Simulation summary

crystal & space group & system & method & result \\
\hline
TiZnGa & P63/mmc & (11-20) surface, 6.3 Å film & r2SCAN & surface energy 1.61 J/m2 \\
Al₂GaAg & P4/mmm & - & r2SCAN & permittivity at 633 nm (ε1) -37; permittivity at 633 nm (ε2) 26 \\